Computed values

OsNa2O5 [Cc] by DFT-r2SCAN => elastic modulus c11 67.3 GPa, elastic modulus c12 26.7 GPa, elastic modulus c13 25.7 GPa, elastic modulus c22 68.0 GPa, elastic modulus c23 16.9 GPa, elastic modulus c33 36.9 GPa
C16H15NO3S2 [P-1] by r²SCAN+rVV10 => hole eff. mass (a direction) 2.7 mₑ